Simulation summary

According to DFT-r2SCAN, ordered GaAs0.25P0.75 (space group P-43m, cubic) (at 600 K) has a median mean free path Λ of thermal energy carriers of 160 nm, a median v_g of heat-carrying phonons of 3.0 km s⁻¹ and a median lifetime of the phonons responsible for heat conduction of 51 ps. According to r2SCAN+U, NiScF6 (space group R-3, rhombohedral) (at 600 K) has a median mean free path Λ of thermal energy carriers of 4.7 nm, a median v_g of heat-carrying phonons of 3.1 km s⁻¹ and a median lifetime of the phonons responsible for heat conduction of 1.5 ps. According to DFT-r2SCAN, Hf2N2Se (space group P63/mmc, hexagonal) (at 300 K) has a median mean free path Λ of thermal energy carriers of 38 nm, a median v_g of heat-carrying phonons of 2.4 km s⁻¹ and a median lifetime of the phonons responsible for heat conduction of 18 ps. According to r2SCAN+U, MgCoF4 (space group I41md) (at 300 K) has a median mean free path Λ of thermal energy carriers of 23 nm, a median v_g of heat-carrying phonons of 3.2 km s⁻¹ and a median lifetime of the phonons responsible for heat conduction of 6.2 ps. According to r2SCAN+rVV10, ZrTe5 (space group Cmcm) (at 300 K) has a median mean free path Λ of thermal energy carriers of 19 nm, a median v_g of heat-carrying phonons of 1.6 km s⁻¹ and a median lifetime of the phonons responsible for heat conduction of 12 ps. According to r2SCAN+rVV10, Cu2GaAlTe4 (space group I-42m, tetragonal) (at 300 K) has a median mean free path Λ of thermal energy carriers of 200 nm, a median v_g of heat-carrying phonons of 2.0 km s⁻¹ and a median lifetime of the phonons responsible for heat conduction of 97 ps. According to DFT-r2SCAN, CaAgF4 (space group I4/mcm, tetragonal) (at 300 K) has a median mean free path Λ of thermal energy carriers of 29 nm, a median v_g of heat-carrying phonons of 2.6 km s⁻¹ and a median lifetime of the phonons responsible for heat conduction of 9.1 ps. At the DFT-r2SCAN level, Sr3Ge2B6O16 (space group P-1, triclinic) (at 600 K) shows a median mean free path Λ of thermal energy carriers of 11 nm, a median v_g of heat-carrying phonons of 3.1 km s⁻¹ and a median lifetime of the phonons responsible for heat conduction of 3.3 ps. At the r2SCAN+U level, AlCrSnO6 (space group P42nm) (at 300 K) shows a median mean free path Λ of thermal energy carriers of 39 nm, a median v_g of heat-carrying phonons of 4.1 km s⁻¹ and a median lifetime of the phonons responsible for heat conduction of 8.2 ps. According to DFT-r2SCAN, La2Zr2O7 (space group C2/m, monoclinic) (at 600 K) has a median mean free path Λ of thermal energy carriers of 14 nm, a median v_g of heat-carrying phonons of 2.9 km s⁻¹ and a median lifetime of the phonons responsible for heat conduction of 4.3 ps. At the r2SCAN+rVV10 level, BiSnBS4 (space group P21) (at 300 K) shows a median mean free path Λ of thermal energy carriers of 15 nm, a median v_g of heat-carrying phonons of 1.6 km s⁻¹ and a median lifetime of the phonons responsible for heat conduction of 8.3 ps. According to DFT-r2SCAN, KNaLaNbO5 (space group P4/nmm) (at 300 K) has a median mean free path Λ of thermal energy carriers of 30 nm, a median v_g of heat-carrying phonons of 2.5 km s⁻¹ and a median lifetime of the phonons responsible for heat conduction of 7.5 ps. At the DFT-r2SCAN level, ZnIrSbO6 (space group P42nm, tetragonal) (at 600 K) shows a median mean free path Λ of thermal energy carriers of 31 nm, a median v_g of heat-carrying phonons of 3.3 km s⁻¹ and a median lifetime of the phonons responsible for heat conduction of 7.7 ps. According to r2SCAN+rVV10, CsYZnSe3 (space group Cmcm, orthorhombic) (at 600 K) has a median mean free path Λ of thermal energy carriers of 5.6 nm, a median v_g of heat-carrying phonons of 1.5 km s⁻¹ and a median lifetime of the phonons responsible for heat conduction of 3.9 ps. At the r2SCAN+rVV10 level, AgCuZnSnSe4 (space group I-4, tetragonal) (at 300 K) shows a median mean free path Λ of thermal energy carriers of 67 nm, a median v_g of heat-carrying phonons of 1.8 km s⁻¹ and a median lifetime of the phonons responsible for heat conduction of 38 ps. At the DFT-r2SCAN level, TaN (space group P-62m, hexagonal) (at 300 K) shows a median mean free path Λ of thermal energy carriers of 350 nm, a median v_g of heat-carrying phonons of 2.0 km s⁻¹ and a median lifetime of the phonons responsible for heat conduction of 140 ps. According to DFT-r2SCAN, LuTa3O9 (space group Pnma) (at 600 K) has a median mean free path Λ of thermal energy carriers of 9.6 nm, a median v_g of heat-carrying phonons of 2.5 km s⁻¹ and a median lifetime of the phonons responsible for heat conduction of 3.2 ps. At the DFT-r2SCAN level, ordered Cd0.75Zn0.25O (space group Pmn21, orthorhombic) (at 300 K) shows a median mean free path Λ of thermal energy carriers of 26 nm, a median v_g of heat-carrying phonons of 1.7 km s⁻¹ and a median lifetime of the phonons responsible for heat conduction of 15 ps. According to r2SCAN+rVV10, La3MnAlSe7 (space group P63, hexagonal) (at 600 K) has a median mean free path Λ of thermal energy carriers of 18 nm, a median v_g of heat-carrying phonons of 2.1 km s⁻¹ and a median lifetime of the phonons responsible for heat conduction of 5.9 ps. At the DFT-r2SCAN level, InAl(BO3)2 (space group R-3, rhombohedral) (at 600 K) shows a median mean free path Λ of thermal energy carriers of 28 nm, a median v_g of heat-carrying phonons of 4.1 km s⁻¹ and a median lifetime of the phonons responsible for heat conduction of 5.8 ps. According to DFT-r2SCAN, Mg6PdO8 (space group Fm-3m, cubic) (at 600 K) has a median mean free path Λ of thermal energy carriers of 21 nm, a median v_g of heat-carrying phonons of 4.7 km s⁻¹ and a median lifetime of the phonons responsible for heat conduction of 4.2 ps. At the DFT-r2SCAN level, CuBe2GaS4 (space group I-42m) (at 300 K) shows a median mean free path Λ of thermal energy carriers of 170 nm, a median v_g of heat-carrying phonons of 3.2 km s⁻¹ and a median lifetime of the phonons responsible for heat conduction of 54 ps. At the r2SCAN+rVV10 level, Y2SnSe4 (space group C2/m, monoclinic) (at 300 K) shows a median mean free path Λ of thermal energy carriers of 9.6 nm, a median v_g of heat-carrying phonons of 1.8 km s⁻¹ and a median lifetime of the phonons responsible for heat conduction of 5.3 ps. According to DFT-r2SCAN, Gd2ZnTiO6 (space group P21/c) (at 600 K) has a median mean free path Λ of thermal energy carriers of 16 nm, a median v_g of heat-carrying phonons of 2.7 km s⁻¹ and a median lifetime of the phonons responsible for heat conduction of 4.7 ps. According to DFT-r2SCAN, double perovskite Ba2ZnMoO6 (at 300 K) has a median mean free path Λ of thermal energy carriers of 10 nm, a median v_g of heat-carrying phonons of 2.8 km s⁻¹ and a median lifetime of the phonons responsible for heat conduction of 4.3 ps. At the DFT-r2SCAN level, alpha-Ce2S3 (at 600 K) shows a median mean free path Λ of thermal energy carriers of 8.6 nm, a median v_g of heat-carrying phonons of 2.4 km s⁻¹ and a median lifetime of the phonons responsible for heat conduction of 3.5 ps. At the DFT-r2SCAN level, WFeSi (space group F-43m, cubic) (at 300 K) shows a median mean free path Λ of thermal energy carriers of 160 nm, a median v_g of heat-carrying phonons of 3.3 km s⁻¹ and a median lifetime of the phonons responsible for heat conduction of 41 ps. According to DFT-r2SCAN, NiGaS2 (space group I212121) (at 300 K) has a median mean free path Λ of thermal energy carriers of 28 nm, a median v_g of heat-carrying phonons of 2.5 km s⁻¹ and a median lifetime of the phonons responsible for heat conduction of 10 ps. According to DFT-r2SCAN, ordered Mg0.5Hg0.5O (space group R-3m, rhombohedral) (at 300 K) has a median mean free path Λ of thermal energy carriers of 40 nm, a median v_g of heat-carrying phonons of 3.9 km s⁻¹ and a median lifetime of the phonons responsible for heat conduction of 15 ps. According to DFT-r2SCAN, Ba2La2O5 (space group Pnma) (at 300 K) has a median mean free path Λ of thermal energy carriers of 6.9 nm, a median v_g of heat-carrying phonons of 1.7 km s⁻¹ and a median lifetime of the phonons responsible for heat conduction of 4.4 ps. According to DFT-r2SCAN, La2HfO5 (space group Cmcm, orthorhombic) (at 600 K) has a median mean free path Λ of thermal energy carriers of 13 nm, a median v_g of heat-carrying phonons of 2.5 km s⁻¹ and a median lifetime of the phonons responsible for heat conduction of 4.0 ps. At the r2SCAN+U level, BiCoRuO6 (space group P312, trigonal) (at 600 K) shows a median mean free path Λ of thermal energy carriers of 5.3 nm, a median v_g of heat-carrying phonons of 2.4 km s⁻¹ and a median lifetime of the phonons responsible for heat conduction of 2.7 ps.